First-principles data

Task: estimate the r2SCAN with HSE06 band edges result for sulfur on the zinc site in Mg2 S3 Zn1 (space group Cc).
Answer: double donor level (+/2+) above Ev 0.39 eV, double donor level (+/2+) below Ec 3.71 eV, donor level (0/+) above Ev 1.06 eV, donor level (0/+) below Ec 3.04 eV, acceptor level (-/0) above Ev 2.32 eV and acceptor level (-/0) below Ec 1.78 eV